BaZn2AsN in Cmcm was studied in r2SCAN meta-GGA, where its unit cell volume (Z = 4) equals 381.8 Å³ and its volume per atom equals 19.09 Å³.

monoclinic CsBi₄Te₆ in C2/m was studied in r2SCAN0, where its unit cell volume equals 3328 Å³, its number of formula units Z equals 8 and its volume per atom equals 37.82 Å³.

trigonal CsNaZrF₆ in P312 was studied in PET-MAD-S 1.6 (machine-learned potential), where its unit cell volume equals 185.9 Å³, its number of formula units Z equals 1 and its volume per atom equals 20.65 Å³.

Within r2SCAN+rVV10, hexagonal Mg₂RhSi in P6₃/mmc is found to have a unit cell volume of 132.4 Å³ and a number of formula units Z of 2.

orthorhombic Ti₂C in Pbcn was studied in LAK, where its unit cell volume equals 160.7 Å³, its number of formula units Z equals 4 and its volume per atom equals 13.39 Å³.

orthorhombic SrPb₃Te₄ in Cmmm was studied in r2SCAN meta-GGA, where its unit cell volume equals 571.8 Å³, its number of formula units Z equals 2 and its volume per atom equals 35.74 Å³.

Within AM05, WSiC2 in P3m1 is found to have a unit cell volume of 91.91 Å³ and a number of atoms in the cell of 8.

Within BLYP, AuGeAs2 in C2/m is found to have a unit cell volume of 184.2 Å³ and a number of formula units Z of 2.

hexagonal Cd₃BiNAs₂ in P6̄m2 was studied in CHGNet 0.3.0 (machine-learned potential), where its unit cell volume (Z = 1) equals 191.2 Å³.

Within SevenNet-l3i5 (machine-learned potential), orthorhombic Cd₂SnO₄ in Pbam is found to have a unit cell volume of 186.4 Å³ and a number of formula units Z of 2.

Within r2SCAN meta-GGA, hexagonal VOs₂ in P6̄ is found to have a unit cell volume of 249.7 Å³ and a number of atoms in the cell of 18.

Within r2SCAN meta-GGA, double perovskite Ba₂YRuO₆ is found to have a unit cell volume (Z = 4) of 582.8 Å³.

Within r2SCAN meta-GGA, trigonal Ti₃Pt₃BeSb₂ in P3m1 is found to have a unit cell volume of 168.5 Å³, a number of atoms in the cell of 9 and a volume per atom of 18.72 Å³.

Within r2SCAN meta-GGA, Ni9GaB8 in Cmcm is found to have a unit cell volume of 609.8 Å³, a number of atoms in the cell of 72 and a volume per atom of 8.470 Å³.

trigonal MoNb₄CN₄ in P3m1 was studied in r2SCAN meta-GGA, where its unit cell volume (10 atoms) equals 108.2 Å³.

Within DFT (PBE), Ag in Fm-3m is found to have a unit cell volume (4 atoms) of 71.21 Å³ and a volume per atom of 17.80 Å³.

Fe7InC2 in Fm-3m was studied in LAK, where its unit cell volume equals 491.9 Å³ and its number of atoms in the cell equals 40.

SrHF in F-43m was studied in SevenNet-l3i5 (machine-learned potential), where its unit cell volume (Z = 4) equals 196.5 Å³.

orthorhombic Ti₃GeO₈ in Pmmm was studied in r2SCAN meta-GGA, where its unit cell volume equals 121.8 Å³ and its number of atoms in the cell equals 12.

rhombohedral BiSbAs₂ in R3m was studied in rVV10, where its unit cell volume (hexagonal axes) equals 359.6 Å³ and its number of formula units Z equals 3.

Within r2SCANh, tetragonal Mg₇Hg₄Zn₄SnS₁₆ in I4̄ is found to have a unit cell volume of 1478 Å³ and a number of formula units Z of 2.

Within DFT (PBEsol), Cd7O3Te4 in R3m is found to have a unit cell volume (hexagonal axes) of 1064 Å³, a number of atoms in the cell of 42 and a volume per atom of 25.33 Å³.

tetragonal CuIn₂PS₂ in I4̄m2 was studied in PET-OMat-S (machine-learned potential), where its unit cell volume (12 atoms) equals 278.9 Å³ and its volume per atom equals 23.24 Å³.

tetragonal SrCaAl₂O₆ in P4/mmm was studied in MACE-MPA-0 (machine-learned potential), where its unit cell volume equals 111.7 Å³ and its number of atoms in the cell equals 10.